Computed values

When monoclinic Pt5Ge (platinum germanide) (C2/m) is calculated with DFT-r2SCAN, the product of λ and the phonons' mean square energy in r2SCAN is 48 meV² and the logarithmic mean energy of the phonons that couple in r2SCAN is 9.8 meV.